Simulation summary

barium zincate in I4̄2d, No. 122 by r2SCAN meta-GGA -> largest coupling of a longitudinal thickness vibration 8.9 %, largest longitudinal piezoelectric stress coefficient 1.37 C/m², largest transverse coefficient e31,f of a clamped film 3.10 C/m², largest harvesting figure e31,f²/ε 48.9 GPa, hydrostatic piezoelectric coefficient 0.0 pC/N, largest coupling of a shear thickness vibration 44.2 %
rock-salt strontium telluride, at 2 GPa by GGA-PBE -> mean electron mass 0.34 electron masses